DFT results

MnPbO3 in R-3 by PBEsol+DMFT => largest lasting moment of a d shell in the paramagnet 2.930 μB, largest instantaneous moment of a d shell 3.127 μB
B2CoO6Sr2 in C2/m by PBEsol+DMFT => largest lasting moment of a d shell in the paramagnet 2.875 μB, largest instantaneous moment of a d shell 2.898 μB
CoF6Li2Mg in R3 by PBEsol+DMFT => largest lasting moment of a d shell in the paramagnet 2.931 μB, largest instantaneous moment of a d shell 2.942 μB
VPt3, (001) film, about 9 Å thick ({0001} on the underlying hexagonal axes), with Rh for the outermost Pt by PBEsol+DMFT => largest lasting moment of a d shell in the paramagnet 0.549 μB, largest instantaneous moment of a d shell 2.020 μB, mass enhancement of the quasiparticles 1.257
Nb2PtS10Sn2 in P-3m1, at 4 GPa by PBEsol+DMFT => largest lasting moment of a d shell in the paramagnet 0.212 μB, largest instantaneous moment of a d shell 1.683 μB, mass enhancement of the quasiparticles 1.158
NiSeTe in P213 by PBEsol+DMFT => largest lasting moment of a d shell in the paramagnet 0.115 μB, largest instantaneous moment of a d shell 0.981 μB, mass enhancement of the quasiparticles 1.240
Ni5Pb in R32, cell parameters taken from Pd5Pb by PBEsol+DMFT => largest lasting moment of a d shell in the paramagnet 0.532 μB, largest instantaneous moment of a d shell 1.036 μB, mass enhancement of the quasiparticles 3.285
Ag5Ni in Cmmm by PBEsol+DMFT => largest lasting moment of a d shell in the paramagnet 0.446 μB, largest instantaneous moment of a d shell 0.992 μB, mass enhancement of the quasiparticles 2.006
BrCoLaNb2O7 in P4/mmm by PBEsol+DMFT => largest lasting moment of a d shell in the paramagnet 2.838 μB, largest instantaneous moment of a d shell 2.875 μB
TaNb5Co7 in R3m by PBEsol+DMFT => largest lasting moment of a d shell in the paramagnet 0.372 μB, largest instantaneous moment of a d shell 1.753 μB
vanadium(III) chloride in P-31m, two-dimensional (2D) nanosheet, 1 layer thick by PBEsol+DMFT => largest lasting moment of a d shell in the paramagnet 2.018 μB, largest instantaneous moment of a d shell 2.245 μB
(110)-oriented CuFe2Ni3 surface in P4/mmm, 3.5 Å slab by PBEsol+DMFT => largest lasting moment of a d shell in the paramagnet 2.805 μB, largest instantaneous moment of a d shell 2.923 μB
Hf2MoO8Ti in C2/m by PBEsol+DMFT => largest lasting moment of a d shell in the paramagnet 1.802 μB, largest instantaneous moment of a d shell 2.152 μB
Co4CuNi3 in P2/m by PBEsol+DMFT => largest lasting moment of a d shell in the paramagnet 1.020 μB, largest instantaneous moment of a d shell 1.661 μB, mass enhancement of the quasiparticles 2.404
molybdenum diphosphide in Cmc2_1 by PBEsol+DMFT => largest lasting moment of a d shell in the paramagnet 0.051 μB, largest instantaneous moment of a d shell 1.706 μB, mass enhancement of the quasiparticles 1.079
C2HfV2 in Immm, cell parameters taken from TiV2C2 by PBEsol+DMFT => largest lasting moment of a d shell in the paramagnet 0.099 μB, largest instantaneous moment of a d shell 1.734 μB, mass enhancement of the quasiparticles 1.152